Calculated properties

Formula; Symmetry; Functional; Absorption cross section per unit volume of a small sphere in water from 400 to 700 nm [μm²/μm³]; Absorption cross section per unit volume of a small sphere in water from 700 to 1350 nm [μm²/μm³]
intermetallic ScNi5; Cmmm; DFT-r2SCAN; 14; 4.1
intermetallic Ba2Ag3In4Al; P-4m2; DFT-r2SCAN; 22; 6.1